First-principles data

Crystal  Space group  Case  Theory  Mean isomer shift against CaSnO3 or SnO2 [mm/s]
Sr2Ni5Sn4  C2/m  119Sn Mössbauer spectrum  r2SCAN  1.83
tetragonal FeNi12Sn3  P4/mmm  119Sn Mössbauer spectrum  r2SCAN  1.39
AuSn3Se4  I4/mmm  119Sn Mössbauer spectrum  r2SCAN+rVV10  3.39
monoclinic Sr3Zn2Sn4  C2/m  119Sn Mössbauer spectrum  r2SCAN  1.87